According to r2SCAN+rVV10 shifted to the HSE06 gap, rhombohedral AcHIBr (R3m) has a n(E ⊥ c) at 589 nm of 2.14 and a RI at 589 nm (along c) of 2.09.